First-principles data

Calculations on Cu4Se2SiSnTe4 (space group Cm, no. 8) with PET-OMAD-S (machine-learned potential) yield a conventional cell volume (24 atoms) of 599.5 Å³ and a volume per atom of 24.98 Å³.
Calculations on Sr3NbTi2O9 (space group P4/mmm) with DFT-PBE yield a conventional cell volume of 190.1 Å³, a number of formula units Z of 1 and a volume per atom of 12.67 Å³.
With DFT-r2SCAN, we obtain for MnP-type PdSi a conventional cell volume (Z = 4) of 118.1 Å³.
Calculations on CsCuSe (space group Cmcm) with DFT-r2SCAN yield a conventional cell volume of 441.1 Å³ and a number of formula units Z of 4.
With r²SCAN+rVV10, we obtain for Chevrel Mo3Se4 a conventional cell volume (hexagonal axes) of 898.0 Å³ and a number of formula units Z of 6.
Calculations on As2Ga2In2PSb (space group P2, no. 3) with TPSSh yield a conventional cell volume of 212.0 Å³ and a number of atoms in the cell of 8.
With PET-OMAD-S (machine-learned potential), we obtain for Cd4SeTe3 (space group P-43m, no. 215) a conventional cell volume of 261.4 Å³ and a number of formula units Z of 1.
Calculations on AgMg2GaO4 (space group I-42m) with DFT-HSE06 yield a conventional cell volume of 202.7 Å³ and a number of atoms in the cell of 16.
Calculations on BaCo2Si2 (space group I4/mmm, no. 139) with DFT-r2SCAN yield a conventional cell volume (10 atoms) of 186.8 Å³.
With DFT-r2SCAN, we obtain for MnRh2Si (space group P4/mmm, no. 123) a conventional cell volume (Z = 1) of 53.32 Å³.
With DFT-r2SCAN, we obtain for O8P2SrTh (space group P-1, no. 2) a conventional cell volume of 301.0 Å³ and a number of atoms in the cell of 24.
With DFT-HSE06, we obtain for Be3Se5TeZn3 (space group P3m1, no. 156) a conventional cell volume (Z = 1) of 251.4 Å³.